Computed values

## C$_{14}$H$_{19}$NO$_5$ (P1)
r2SCAN+rVV10 results
NN H–O separation: 1.01 Å
NN C–H separation: 1.08 Å
NN C–O separation: 1.21 Å
NN C–C separation: 1.36 Å
NN C–N separation: 1.36 Å

## Ca8NiIn2 (C2/m)
r²SCAN results
NN Ca–Ni separation: 2.93 Å
NN Ca–In separation: 3.21 Å

## Rb2UI2Cl4 (I4/mmm)
r2SCAN+U results
NN U–Cl separation: 2.60 Å
NN U–I separation: 3.07 Å
NN Rb–I separation: 3.84 Å

## HoAu2Si2 (I4/mmm)
r²SCAN results
NN Si–Si separation: 2.28 Å
NN Au–Si separation: 2.54 Å
NN Ho–Si separation: 3.20 Å

## Rb$_3$YU$_2$S$_6$ (C2/m)
r2SCAN+rVV10 results
NN Y–S separation: 2.78 Å
NN U–S separation: 2.83 Å
NN Rb–S separation: 3.30 Å

## Ba$_2$CeUO$_6$ (C2/m)
r2SCAN+U results
NN U–O separation: 2.16 Å
NN Ce–O separation: 2.37 Å
NN Ba–O separation: 2.67 Å

## Cu$_2$GeS$_3$ (Imm2)
r²SCAN results
NN Ge–S separation: 2.21 Å
NN Cu–S separation: 2.27 Å

## Nb$_6$Mo$_5$Rh (Immm)
r²SCAN results
NN Nb–Mo separation: 2.77 Å
NN Nb–Rh separation: 2.79 Å

## LaNiRhGaSb (P4/nmm)
r²SCAN results
NN Rh–Ga separation: 2.46 Å
NN Ni–Sb separation: 2.58 Å
NN La–Ni separation: 3.24 Å

## RbSrSb (Pnma)
r2SCAN+rVV10 results
NN Sr–Sb separation: 3.32 Å
NN Rb–Sb separation: 3.73 Å

## Pd3AuZn6 (P21/m)
r²SCAN results
NN Pd–Zn separation: 2.60 Å
NN Au–Zn separation: 2.64 Å
NN Zn–Zn separation: 2.66 Å

## Cs$_2$NaSbF$_6$ (R$\bar{3}$m)
r²SCAN results
NN Sb–F separation: 2.20 Å
NN Na–F separation: 2.21 Å
NN Cs–F separation: 3.09 Å

## C9H6DyN3O7 (No. 2)
r2SCAN+rVV10 results
NN O–H separation: 0.98 Å
NN N–H separation: 1.03 Å
NN C–H separation: 1.08 Å
NN C–O separation: 1.25 Å
NN C–N separation: 1.31 Å
NN C–C separation: 1.38 Å

## C$_9$H$_3$Cl$_4$NO$_2$ (P2$_1$2$_1$2$_1$)
r2SCAN+rVV10 results
NN C–H separation: 1.08 Å
NN C–O separation: 1.20 Å
NN C–N separation: 1.33 Å
NN C–C separation: 1.38 Å
NN C–Cl separation: 1.75 Å

## AgZn$_7$Ga$_4$ (P$\bar{3}$m1)
r²SCAN results
NN Zn–Zn separation: 2.62 Å
NN Zn–Ga separation: 2.68 Å
NN Ag–Zn separation: 2.73 Å

## Sr$_6$Bi$_2$PI$_3$ (C2/m)
r2SCAN+rVV10 results
NN Sr–P separation: 3.04 Å
NN Sr–Bi separation: 3.27 Å
NN Sr–I separation: 3.51 Å